## BiUTe in P4/nmm, no. 129
HSE06 results
magnetic moment: 2.87 μB/formula unit

## UAsTe in I4/mmm, no. 139
r2SCAN results
remark: other calculations of this phase find no net moment
magnetic moment: 2.48 μB/formula unit

## CuFeY in Imma, no. 74
LDA results
remark: another spin order may be lower
magnetic moment: 1.14 μB/formula unit

## Y3Sb2Te in Immm, no. 71
r2SCAN+rVV10 results
magnetic moment: 0.00 μB/formula unit

## Ca4C in Pm-3m, no. 221
r2SCAN results
magnetic moment: 1.99 μB/formula unit

## VNbO4 in Cmmm, no. 65
HSE06 results
remark: other calculations of this phase find no net moment
magnetic moment: 2.00 μB/formula unit

## Co2YB2 in Fddd, no. 70
r2SCAN results
magnetic moment: 0.00 μB/formula unit

## Zr2SiO6 in P42/mnm
r2SCAN results
magnetic moment: 0.00 μB/formula unit

## rhombohedral MoS2
r2SCAN+D4 results
magnetic moment: 0.00 μB/formula unit

## pyrochlore V2Y2O7
r2SCAN+U results
magnetic moment: 2.00 μB/formula unit

## Sn3TiO5 in P-1, no. 2
r2SCAN+rVV10 results
magnetic moment: 0.00 μB/formula unit

## NbV3C2N2 in Pmm2, no. 25
PBEsol results
magnetic moment: 0.15 μB/formula unit

## SnKP in R3m, no. 160
HSE06+D3 results
magnetic moment: 0.00 μB/formula unit

## La2Pt3Ge5 in P4/nmm
r2SCAN results
magnetic moment: 0.00 μB/formula unit

## NbTaK2Se6 in Cm, no. 8
r2SCAN+rVV10 results
magnetic moment: 0.00 μB/formula unit

## KCrS2 in R-3m
PW91 results
magnetic moment: 3.0 μB/formula unit